We ran r2SCAN+rVV10 on P-3m1 MgBr2(0001) on R-3m CsICl2(12-32) and found that its work of separation (WoS) is 0.126 J m-2, its closest atomic contact across the interface is 3.52 Å and its potential step due to the interface dipole is -0.0553 eV. When a magnesium atom occupying an aluminum lattice site (MgAl) in AgAlTeSe [I2<sub>1</sub>2<sub>1</sub>2<sub>1</sub>] (defect formation energy minimized over growth conditions) is calculated with r2SCAN+rVV10 with HSE06 band edges, the formation energy with the Fermi level at midgap is 0.65 eV. We ran DFT-r2SCAN on Zr<sub>6</sub>CuGa<sub>2</sub> [P-62m] and found that its electron occupation of the 4p subshell per gallium atom is 2.4 and its occupied Ga 4p band centre relative to E<sub>F</sub> is -1.98 eV. We ran DFT-r2SCAN on NiIr<sub>4</sub> [R-3m] and found that its mean-field transition temperature T<sub>MF</sub> is 238 K, its θ<sub>CW</sub> is 238 K and its magnon energy bandwidth is 256 meV. We ran r2SCAN shifted to the HSE06 gap on Ba7Sr5W4N16 [P21] and found that its RI (long-wavelength limit) is 2.26, its ε<sub>∞</sub> is 5.13, its index of refraction at 589 nm is 2.37, its Δn(λ → ∞) is 0.034, its birefringence at a wavelength of 589 nm is 0.040 and its Abbe number V<sub>d</sub> is 15. We ran r2SCAN shifted to the HSE06 gap on Tb<sub>2</sub>CuGe<sub>4</sub>O<sub>12</sub> [P-1] (remark: 4f levels left out) and found that its energy at which direct absorption first reaches 1 per micrometre is 4.49 eV, its calculated absorption edge offset above E<sub>g</sub> is 0.06 eV, its energy at which direct absorption first reaches 10 per micrometre is 5.92 eV, its α<sub>direct</sub> at λ = 589 nm is 0.00 per μm and its ideal solar conversion efficiency of a 0.5 micron thick PV cell without phonon-assisted absorption is 0.0 %. When cubic La(100)/Yb(100) is calculated with r2SCAN+rVV10, the work of separation (WoS) is 1.55 J m-2, the closest atomic contact across the interface is 3.72 Å and the contact potential difference (CPD) is 0.0655 eV. When YMg<sub>9</sub>Ag<sub>3</sub> [C2/m] is calculated with DFT-r2SCAN, the CIELAB lightness L* is 85, the a* value is -1, the CIELAB b* is -1 and the metric chroma C*<sub>ab</sub> is 1. We ran DFT-r2SCAN on PdPtSn<sub>2</sub> [P2<sub>1</sub>/m] and found that its avg. Bader vol. (Pd) is 19.2 Å3, its avg. Bader vol. (Pt) is 21.8 Å3 and its avg. Bader vol. (Sn) is 18.3 Å3. We ran r2SCAN+U on ZnFeSnF6 [C2] and found that its E_above_hull is 60 meV atom⁻¹, its theoretical density is 4.54 g/cm^3 and its DFT+SOC formation energy is -2.456 eV/atom. We ran DFT-HSE06 on a slab model of the (110) surface of Zr<sub>5</sub>NO<sub>2</sub> (thickness ≈ 10 Å, indices referred to the ordered cell) and found that its work function φ is 3.12 eV. When Mg4TeSe3 [R3m] is calculated with r2SCAN+rVV10, the vibrational free energy F<sub>vib</sub> at T = 50 K is 33 meV atom⁻¹, the vibrational free energy F<sub>vib</sub> at T = 100 K is 29 meV atom⁻¹, the vibrational free energy F<sub>vib</sub> at T = 200 K is 9 meV atom⁻¹, the vibrational free energy F<sub>vib</sub> at T = 298 K is -21 meV atom⁻¹, the vibrational free energy F<sub>vib</sub> at T = 600 K is -155 meV atom⁻¹ and the vibrational free energy F<sub>vib</sub> at T = 1000 K is -391 meV atom⁻¹. When trigonal Si<sub>3</sub>N<sub>4</sub>(10-10)/BiTaO<sub>4</sub>(010) is calculated with r2SCAN+rVV10, the work of separation (WoS) is 2.46 J m-2, the closest atomic contact across the interface is 1.60 Å and the potential step due to the interface dipole is 1.29 eV. We ran r2SCAN+rVV10 shifted to the HSE06 gap on Zn<sub>3</sub>Al<sub>2</sub>Te<sub>6</sub> [R3] and found that its RI (long-wavelength limit) is 2.71, its ε<sub>∞</sub> is 7.37, its index of refraction at 589 nm is 2.97, its Δn(λ → ∞) is 0.034, its birefringence at a wavelength of 589 nm is 0.048 and its energy at which direct absorption first reaches 1 per micrometre is 2.60 eV. When the (101) surface plane of Ti<sub>2</sub>OF<sub>5</sub> [I4/mmm] (outermost layer half a layer of F, subsurface Ti) is calculated with DFT-r2SCAN, the surface energy per unit area is 0.65 J m-2. We ran DFT-r2SCAN on ordered Ta<sub>0.5</sub>Nb<sub>1.5</sub>Ga [Cmmm] (remark: metallic, and in good metals electrons carry most of the heat) and found that its Pugh's ratio B/G is 3.25, its speed of longitudinal sound waves is 4.99 km s⁻¹, its transverse sound velocity is 2.33 km s⁻¹, its Debye sound velocity v<sub>D</sub> is 2.63 km s⁻¹, its θ<sub>D</sub> is 305 K and its minimum lattice thermal conductivity is 0.82 W m-1 K-1. When Al(OH)<sub>3</sub> [P2<sub>1</sub>/c] is calculated with r2SCAN+rVV10, the exfoliation energy is 48.3 meV Å⁻², the E<sub>exfoliation</sub> is 75 meV atom⁻¹, the monolayer ionization energy is 6.29 eV and the electron affinity of the monolayer is 0.91 eV. We ran DFT-HSE06 on SrCaMg2Si2 [P-3m1] and found that its calculated VBM–CBM gap is 0.00 eV. We ran DFT-HSE06 on a strontium–yttrium defect pair (SrHf–YZr) in ordered Hf<sub>0.5</sub>Zr<sub>0.5</sub>O<sub>2</sub> [Pc] (ordered alloy phase) (remark: the host may rearrange around Sr_Hf–Y_Zr(0)) and found that its association energy (> 0 is attractive) for neutral pair from neutral constituents is 0.34 eV. When Ca8In2SiN4 [Ibam] is calculated with DFT-r2SCAN, the hole effective mass along the b axis is 0.21 mₑ, the effective mass of holes in the a direction is 0.26 mₑ and the hole effective mass along [001] is 1.6 mₑ. We ran DFT-r2SCAN on VCrP [P-62m] and found that its largest sphere-integrated spin magnetisation is 0.39 μB. When Hf<sub>2</sub>PdAg<sub>3</sub> [P4mm] is calculated with DFT-r2SCAN, the ⟨q<sub>Bader</sub>⟩(Hf) is 1.65 e, the ⟨q<sub>Bader</sub>⟩(Pd) is -1.07 e and the ⟨q<sub>Bader</sub>⟩(Ag) is -0.74 e. We ran r2SCAN+rVV10 on K<sub>4</sub>Ce<sub>3</sub>BiSe<sub>8</sub> [R-3m] and found that its ⟨q<sub>Bader</sub>⟩(K) is 0.80 e, its ⟨q<sub>Bader</sub>⟩(Ce) is 1.81 e, its ⟨q<sub>Bader</sub>⟩(Bi) is 1.20 e and its ⟨q<sub>Bader</sub>⟩(Se) is -1.23 e. When Pm-3m MgAu(110) on P-4m2 AlInP2(112) [zincblende (110)] is calculated with r2SCAN+rVV10 with HSE06 band edges (remark: this method failed a lab check: a barrier's change between two metals on one substrate), the n-type barrier height is 0.95 eV and the p-type barrier height is 1.24 eV. When Sc<sub>6</sub>O [P-31m] (at 0.5 GPa) is calculated with MACE-MPA-0 (machine-learned potential), the frequency of the lowest Γ-point optical mode (negative values denote imaginary frequencies) is 144.7 1/cm. When V<sub>2</sub>CuAl [I4/mmm] is calculated with DFT-r2SCAN, the absolute value of the nuclear quadrupole coupling constant of copper is 26.9 MHz, the max. NQR freq. (Cu) is 13.4 MHz, the principal component of the electric field gradient at the aluminum site is -2.40 ×10²¹ V/m², the EFG asymmetry parameter η at the Al site is 0.00, the absolute value of the nuclear quadrupole coupling constant of aluminum is 8.51 MHz and the max. NQR freq. (Al) is 2.55 MHz. We ran DFT-r2SCAN on La3BeAlS7 [P63] and found that its mass-specific isochoric heat capacity at 298 K is 0.395 J/(g K). We ran DFT-r2SCAN on SrCa<sub>2</sub>Ti<sub>2</sub>O<sub>7</sub> [I4/mmm] and found that its principal component of the electric field gradient at the strontium site is 2.15 ×10²¹ V/m², its EFG asymmetry parameter η at the Sr site is 0.00, its absolute value of the nuclear quadrupole coupling constant of strontium is 15.8 MHz, its max. NQR freq. (Sr) is 2.64 MHz, its principal component of the electric field gradient at the calcium site is -3.85 ×10²¹ V/m² and its EFG asymmetry parameter η at the Ca site is 0.00. When hole carriers in ZrAs<sub>2</sub> [Pnma] is calculated with HSE06 + spin-orbit coupling, the S at carrier concentration 1e+18 cm⁻³ and T = 300 K is -6 μV K⁻¹, the S at carrier concentration 1e+19 cm⁻³ and T = 300 K is -6 μV K⁻¹, the S at carrier concentration 1e+20 cm⁻³ and T = 300 K is -4 μV K⁻¹ and the S at carrier concentration 1e+21 cm⁻³ and T = 300 K is 20 μV K⁻¹. We ran r2SCAN+rVV10 shifted to the HSE06 gap on C<sub>32</sub>H<sub>24</sub>N<sub>2</sub>O<sub>2</sub> [C2] and found that its RI (long-wavelength limit) is 1.87, its ε<sub>∞</sub> is 3.48, its index of refraction at 589 nm is 1.97, its Δn(λ → ∞) is 0.182, its birefringence at a wavelength of 589 nm is 0.223 and its Abbe number V<sub>d</sub> is 8.8. When Rb2Se3 [Cmc21] is calculated with r2SCAN+rVV10, the a-axis electron effective mass is 0.26 mₑ, the effective mass of electrons along the crystallographic c axis is 0.52 mₑ and the effective mass of electrons along the crystallographic b axis is 4.6 mₑ. We ran r2SCAN+U on CoSi(BO<sub>3</sub>)<sub>2</sub> [R-3] and found that its avg. Bader vol. (Co) is 9.1 Å3, its avg. Bader vol. (Si) is 2.5 Å3, its avg. Bader vol. (B) is 1.4 Å3 and its avg. Bader vol. (O) is 11.3 Å3.